Simulation summary

At the r²SCAN level, CuZn<sub>2</sub>F<sub>8</sub> in C2/m, No. 12 (at 300 kelvin) shows a median speed of the phonons responsible for heat conduction along the hardest heat-flow direction of 1.5 km s⁻¹ and a median lifetime of phonons carrying heat along the worst-conducting direction of 3.0 ps.